AgIn2SbTe2 (space group Cmc21) by r2SCAN shifted to the HSE06 gap+SOC -> long-wavelength refractive index 3.61, ε∞ 13.0, optical constant n at 589 nm 3.42, double refraction at long wavelengths 0.526, birefringence (λ = 589 nm) 0.750, threshold energy for direct absorption of 1 per micrometer 0.46 eV
BaAg2RuCl8 (space group P-1) by r2SCAN+rVV10 shifted to the HSE06 gap -> long-wavelength refractive index 2.65, ε∞ 7.04, optical constant n at 589 nm 1.83, double refraction at long wavelengths 0.446, birefringence (λ = 589 nm) 0.106, threshold energy for direct absorption of 1 per micrometer 0.91 eV
In7AlP8 (space group F-43m) by r2SCAN+rVV10 shifted to the HSE06 gap -> long-wavelength refractive index 2.97, ε∞ 8.83, optical constant n at 589 nm 3.35, threshold energy for direct absorption of 1 per micrometer 1.73 eV, calculated E_onset − Eg 0.03 eV, threshold energy for direct absorption of 10 per micrometer 2.88 eV
elpasolite Rb2NaGaF6 by r2SCAN shifted to the HSE06 gap -> long-wavelength refractive index 1.44, ε∞ 2.08, optical constant n at 589 nm 1.45, Abbe value 110, threshold energy for direct absorption of 1 per micrometer 8.98 eV, calculated E_onset − Eg 0.31 eV
C16H15 (space group P-1) by r2SCAN+rVV10 shifted to the HSE06 gap -> long-wavelength refractive index 2.15, ε∞ 4.61, double refraction at long wavelengths 0.072, birefringence (λ = 589 nm) 2.423, threshold energy for direct absorption of 1 per micrometer 1.42 eV
SrLaInO4 (space group Pca21) by r2SCAN shifted to the HSE06 gap -> long-wavelength refractive index 1.96, ε∞ 3.83, optical constant n at 589 nm 2.00, double refraction at long wavelengths 0.009, birefringence (λ = 589 nm) 0.011, Abbe value 34
Na2Mg3F8 (space group C2/m) by r2SCAN shifted to the HSE06 gap -> long-wavelength refractive index 1.33, ε∞ 1.77, optical constant n at 589 nm 1.33, double refraction at long wavelengths 0.008, birefringence (λ = 589 nm) 0.008, Abbe value 120
La2CoFeO6 (space group R-3) by r2SCAN+U shifted to the HSE06 gap -> long-wavelength refractive index 2.36, ε∞ 5.56, optical constant n at 589 nm 2.48, double refraction at long wavelengths 0.048, birefringence (λ = 589 nm) 0.054, Abbe value 14
AgCuRe2O8 (space group C2/m) by r2SCAN+rVV10 shifted to the HSE06 gap -> long-wavelength refractive index 2.30, ε∞ 5.30, optical constant n at 589 nm 2.71, double refraction at long wavelengths 0.289, birefringence (λ = 589 nm) 0.757, threshold energy for direct absorption of 1 per micrometer 2.25 eV
Rb4Ta2S11 (space group Pca21) by r2SCAN+rVV10 shifted to the HSE06 gap -> long-wavelength refractive index 2.21, ε∞ 4.88, optical constant n at 589 nm 2.35, double refraction at long wavelengths 0.075, birefringence (λ = 589 nm) 0.096, threshold energy for direct absorption of 1 per micrometer 2.74 eV
Na3VO3Se (space group R3c) by r2SCAN shifted to the HSE06 gap -> long-wavelength refractive index 1.92, ε∞ 3.70, optical constant n at 589 nm 2.00, double refraction at long wavelengths 0.132, birefringence (λ = 589 nm) 0.186, Abbe value 17
PuHfF7 (space group P2_1) by r2SCAN shifted to the HSE06 gap -> long-wavelength refractive index 1.49, ε∞ 2.21, optical constant n at 589 nm 1.50, double refraction at long wavelengths 0.012, birefringence (λ = 589 nm) 0.014, Abbe value 66